According to r2SCAN+rVV10, AlLa4SbN [Cmcm] has an electrons per atom (filled shells, La 5d) of 1.9, a band centre from the Fermi level (filled shells, La 5d) of -2.04 eV, an electrons per atom (filled shells, La 4f) of 0.2, a band centre from the Fermi level (filled shells, La 4f) of -1.90 eV, an electrons per atom (filled shells, Al 3p) of 2.2 and a band centre from the Fermi level (filled shells, Al 3p) of -1.08 eV.

At the r2SCAN+rVV10 level, the (013) surface plane of potassium uranium selenide KU2Se6 [Immm] (Se-terminated, with Se and Se beneath) shows an outer atoms move out from slab middle (Se) of -0.10 Å.

At the r2SCAN+U+rVV10 level, AgFeO(SeO3) [P21/c] shows an energy of formation of -1.0 eV/atom.

At the HSE06 hybrid DFT level, Fe2Al4Si5O18 [Cccm] shows an electronic permittivity of 2.38, a refractive index of 1.54, a birefringence of 0.016, a reflectance below the gap of 0.046 and an electronic polarisability of 29.8 Å³ per formula unit. Measurements on it find a refractive index of 1.57 (sekaninaite, orthorhombic, at 589 nm).